Within a learned potential, Reuss's bound at 300 K, on a structure that the potential relaxed and DFT didn't, MoGa2Al3 (space group P6322) is found to have a MLFF Reuss bound on the bulk modulus at T = 300 K of 114.4 GPa. BaTa2O6 (space group Fm-3m) was studied in PET-MAD, Reuss's bound at 300 K (on a structure that the potential relaxed and DFT didn't), where its MLFF Reuss bound on the bulk modulus at T = 300 K equals 192 GPa. LaTiNbO6 (space group P3) was studied in PET-OMat, Reuss's bound at 300 K (on a structure that the potential relaxed and DFT didn't), where its MLFF Reuss bound on the bulk modulus at T = 300 K equals 117 GPa. Within PET-OMAD, Reuss's bound at 300 K (on a structure that the potential relaxed and DFT didn't), tetragonal Ta5Sb4 (space group #87) is found to have a MLFF Reuss bound on the bulk modulus at T = 300 K of 104 GPa. Within a learned potential, Reuss's bound at 300 K, on a structure that the potential relaxed and DFT didn't, cubic Y3Cu3Sb4 (space group #220) is found to have a MLFF Reuss bound on the bulk modulus at T = 300 K of 83 GPa. Zr3Ta2Ir3S (space group P63/mcm) was studied in a learned potential, Reuss's bound at 300 K, on a structure that the potential relaxed and DFT didn't, where its MLFF Reuss bound on the bulk modulus at T = 300 K equals 204.9 GPa. Within a learned potential, Reuss's bound at 300 K, on a structure that the potential relaxed and DFT didn't, cubic Ba4Au3 (space group #220) is found to have a MLFF Reuss bound on the bulk modulus at T = 300 K of 25.1 GPa. orthorhombic ThCoB4 (space group #65) was studied in PET-MAD, Reuss's bound at 300 K, on a structure that the potential relaxed and DFT didn't, where its MLFF Reuss bound on the bulk modulus at T = 300 K equals 181.3 GPa.